Calculated properties

r²SCAN+rVV10 gives Li3O(NO3) [P63/mmc] a cell volume (16 atoms) of 160.3 Å³.
r²SCAN+rVV10 gives hexagonal ThNa₃Cl₆F [P6₃mc, #186] a cell volume of 495.7 Å³, a number of formula units Z of 2 and a volume per atom of 22.53 Å³.
vdW-DF-cx gives tetragonal BiSb [I4mm, #107] a cell volume of 123.5 Å³, a number of formula units Z of 2 and a volume per atom of 30.88 Å³.
AM05 predicts that Rh3IrAl4 [P4/mmm] has a cell volume (Z = 1) of 105.2 Å³.
PBEsol predicts that tetragonal AuRuTi₂ [P4/mmm, #123] has a cell volume of 61.60 Å³ and a number of formula units Z of 1.
r2SCAN gives Li4NbV2Mo5N12 [P-6] a cell volume (Z = 1) of 224.9 Å³.
r2SCAN gives cubic Al₁₂ZrMg₁₂Li₄ [I4̄3m, #217] a cell volume of 1102 Å³ and a number of formula units Z of 2.
r2SCAN gives cubic CuSe [F4̄3m, #216] a cell volume (Z = 4) of 161.1 Å³ and a volume per atom of 20.13 Å³.
EAM (force field) gives tetragonal FeMo₂Ta₃ [P4/mmm, #123] a cell volume (6 atoms) of 95.15 Å³.
r²SCAN+rVV10 predicts that PbGePo2 [R3m] has a cell volume (hexagonal axes, 12 atoms) of 392.2 Å³.
revPBE predicts that hexagonal ZnKP [P6₃/mmc, #194] has a cell volume of 155.8 Å³ and a number of atoms in the cell of 6.
rVV10 predicts that monoclinic C₁₀H₈BrSb₃O₂ [P2₁/m, #11] has a cell volume (Z = 2) of 678.1 Å³.